At the r2SCAN meta-GGA level, Mg2Al3CrS8 [R-3m] shows an energy above hull of 12 meV/atom, a cohesive energy of 4.30 eV/atom and a density of 2.76 g/cm³.
According to r2SCAN+rVV10, C18H16CuNa2O16 [P-1] has an energy above hull of 125 meV/atom, a cohesive energy of 5.09 eV/atom and a density of 2.03 g/cm³.
At the r2SCAN meta-GGA level, KCr(SeO4)2 [C2/m] shows an energy above hull of 0.0 meV/atom, a cohesive energy of 3.99 eV/atom and a density of 3.57 g/cm³.
At the r2SCAN+rVV10 level, LiSr2YTe4 [P2/m] shows an energy above hull of 47 meV/atom, a cohesive energy of 4.22 eV/atom, a density of 4.97 g/cm³ and a formation energy with spin-orbit coupling of -1.731 eV/atom.